First-principles data

* AlKSi (No. 187): HSE06 (remark: doubtful: it includes the strain energy of another functional's geometry) enthalpy of formation -0.05 eV/atom